compound; symmetry; method; volume at 300 K with vibrations by PBEsol [Å³ per atom]
MoAl11 intermetallic; No. 162; PBEsol, at 300 K with vibrations; 16.04